DFT results

Task: estimate the PET-OMat-S (machine-learned potential) result for Nb1 Os1 Sb1 (space group F4̄3m).
Answer: lowest ω_opt(Γ) (< 0 if imaginary) 180.4 cm-1, average κL at 300 K 21.30 W/mK and mean κ_lat of the monoisotopic crystal at T = 300 K 21.61 W/mK